Computed values

B3N2P [I-4m2] / PET-MAD-S 1.6 (machine-learned potential) / wavenumber of the lowest-lying optical phonon at the Brillouin zone centre (negative if imaginary) 376.0 cm^-1
CrFePt2 [I-4m2] / PET-OMat-S (machine-learned potential) / wavenumber of the lowest-lying optical phonon at the Brillouin zone centre (negative if imaginary) 144.7 cm^-1
La2NiSb [Amm2] / r2SCAN / wavenumber of the lowest-lying optical phonon at the Brillouin zone centre (negative if imaginary) 44.39 cm^-1
D019 Fe3Sn, (0001) plane strained biaxially by +1.2% / PBEsol / wavenumber of the lowest-lying optical phonon at the Brillouin zone centre (negative if imaginary) 103.6 cm^-1
AgCu [P63/mmc] / HSE06 / wavenumber of the lowest-lying optical phonon at the Brillouin zone centre (negative if imaginary) 81.44 cm^-1
RhAg4 [I4/m], uniaxial strain ε = +2.4% along [001] / HISS / wavenumber of the lowest-lying optical phonon at the Brillouin zone centre (negative if imaginary) 105.0 cm^-1
hexagonal PtSn, (0001) plane strained biaxially by -1.5% / HISS / wavenumber of the lowest-lying optical phonon at the Brillouin zone centre (negative if imaginary) 89.08 cm^-1
Y4SbS3 [I4/mmm] / PET-MAD-S 1.6 (machine-learned potential) / wavenumber of the lowest-lying optical phonon at the Brillouin zone centre (negative if imaginary) 58.12 cm^-1
CaGaAlS4 [P4/nbm] / HSE06 / wavenumber of the lowest-lying optical phonon at the Brillouin zone centre (negative if imaginary) 82.21 cm^-1
Ti3Au [P4/mmm] / PBEsol / wavenumber of the lowest-lying optical phonon at the Brillouin zone centre (negative if imaginary) 104.2 cm^-1
In4P2NSb [P3m1] / r2SCAN / wavenumber of the lowest-lying optical phonon at the Brillouin zone centre (negative if imaginary) 31.18 cm^-1
MgPbF6 [Fm-3m] / PBEsol / wavenumber of the lowest-lying optical phonon at the Brillouin zone centre (negative if imaginary) -54.18 cm^-1 / orientationally averaged electronic relative permittivity εr,∞ 2.172 / mean long-wavelength refractive index 1.474 / birefringence Δn (ne − no) 0.000
Bi2STeCl2 [P3m1] / LDA / wavenumber of the lowest-lying optical phonon at the Brillouin zone centre (negative if imaginary) 25.03 cm^-1
VIr2Rh [P4/mmm], (110) plane strained biaxially by +1% / r2SCAN / wavenumber of the lowest-lying optical phonon at the Brillouin zone centre (negative if imaginary) 96.67 cm^-1
ZrNi2P2 [I4/mmm], (100) plane strained biaxially by -1% / HSE06 / wavenumber of the lowest-lying optical phonon at the Brillouin zone centre (negative if imaginary) 157.6 cm^-1
AuGaSe2 [I-42d], on the lattice of AgGaSe2 / PET-MAD-S 1.6 (machine-learned potential) / wavenumber of the lowest-lying optical phonon at the Brillouin zone centre (negative if imaginary) -35.06 cm^-1